DFT results

La2MgZrO6 [P21/c] / r²SCAN / main component Vzz of the EFG tensor at La: -12.7 ×10²¹ V/m² / electric field gradient asymmetry η at the lanthanum nucleus: 0.14 / magnitude of the La quadrupole coupling constant: 63.0 MHz / max. NQR freq. (La): 13.5 MHz / main component Vzz of the EFG tensor at Mg: 0.177 ×10²¹ V/m² / electric field gradient asymmetry η at the magnesium nucleus: 0.93
Ti₅Mo [P4/mmm] / r²SCAN / main component Vzz of the EFG tensor at Mo: 3.93 ×10²¹ V/m² / electric field gradient asymmetry η at the molybdenum nucleus: 0.00 / magnitude of the Mo quadrupole coupling constant: 2.09 MHz / max. NQR freq. (Mo): 0.628 MHz
Sr₂Au₄In₂Al [I4/mmm] / r²SCAN / main component Vzz of the EFG tensor at In: 1.39 ×10²¹ V/m² / electric field gradient asymmetry η at the indium nucleus: 0.00 / magnitude of the In quadrupole coupling constant: 25.9 MHz / max. NQR freq. (In): 4.32 MHz / main component Vzz of the EFG tensor at Al: 3.21 ×10²¹ V/m² / electric field gradient asymmetry η at the aluminum nucleus: 0.00
CuAsS₂ [Pnma] / r2SCAN+rVV10 / main component Vzz of the EFG tensor at Cu: -1.33 ×10²¹ V/m² / electric field gradient asymmetry η at the copper nucleus: 0.83 / magnitude of the Cu quadrupole coupling constant: 7.07 MHz / max. NQR freq. (Cu): 3.92 MHz / main component Vzz of the EFG tensor at As: -18.7 ×10²¹ V/m² / electric field gradient asymmetry η at the arsenic nucleus: 0.00